First-principles data

Compound	Symmetry	Method	Result
K3AlP2	C2/c	r2SCAN meta-GGA	unit-cell volume 895.5 Å³; number of atoms in the cell 24
MnIn2Al6	P-62c	SevenNet-l3i5 (machine-learned potential)	unit-cell volume 334.0 Å³; number of atoms in the cell 18
Si3GeO8	C2	rigid-ion Morse (force field)	unit-cell volume 347.7 Å³; number of formula units Z 2
Rb2TiBr4I2	C2/m	DFT-LDA	unit-cell volume (18 atoms) 572.5 Å³; volume per atom 31.80 Å³
Mo3S5Te	Cm	HSE06+D3(BJ)	unit-cell volume 319.2 Å³; number of atoms in the cell 18
GaIn3As2PSb	Cm	DFT (PBEsol)	unit-cell volume 440.3 Å³; number of formula units Z 2
TiNbCu2	P-6m2	r2SCAN meta-GGA	unit-cell volume 58.71 Å³; number of atoms in the cell 4
LiGe3P3	Pmc2_1	DFT (PBE)	unit-cell volume 295.0 Å³; number of atoms in the cell 14
rocksalt ErAs	-	MS2	unit-cell volume (8 atoms) 187.7 Å³
TeMoO6	P4/mmm	SevenNet-0 (machine-learned potential)	unit-cell volume (Z = 1) 112.6 Å³
In2YAlN4	I-4	r2SCAN meta-GGA	unit-cell volume (Z = 2) 235.3 Å³
Ca7Mg5Te4O24	P2	r2SCAN meta-GGA	unit-cell volume 462.4 Å³; number of atoms in the cell 40
NbNi6Cu5	P2/m	r2SCAN meta-GGA	unit-cell volume 136.9 Å³; number of formula units Z 1; volume per atom 11.41 Å³
Pt3Si	I4/mcm	DFT (PBEsol)	unit-cell volume (Z = 4) 232.0 Å³
PdBe4Zn	R3m	r2SCAN meta-GGA	unit-cell volume (hexagonal axes) 180.9 Å³; number of formula units Z 3
K2BaCeF8	I-4m2	r2SCAN meta-GGA	unit-cell volume 419.8 Å³; number of formula units Z 2
Dion–Jacobson layered perovskite CsLaNb2O7	-	DFT (PBEsol)	unit-cell volume (Z = 1) 169.2 Å³; volume per atom 15.38 Å³
rhombohedral CrCl3	R-3	rVV10	unit-cell volume (hexagonal axes) 535.4 Å³; number of formula units Z 6; volume per atom 22.31 Å³
KIO2F2	P-42_1m	r2SCAN meta-GGA	unit-cell volume 424.6 Å³; number of atoms in the cell 24
BaSrN6Cl2	Pm	N12	unit-cell volume 179.8 Å³; number of formula units Z 1; volume per atom 17.98 Å³
TaAl3	P4/mmm	r2SCAN+rVV10	unit-cell volume 65.34 Å³; number of formula units Z 1; volume per atom 16.34 Å³
NiAl5	P-3m1	DFT (PBEsol)	unit-cell volume (Z = 1) 88.91 Å³
UMoO5	P222_1	r2SCAN+rVV10	unit-cell volume (Z = 2) 193.1 Å³
Sb2O3	R-3c	r2SCAN meta-GGA	unit-cell volume (hexagonal axes, Z = 6) 670.5 Å³; volume per atom 22.35 Å³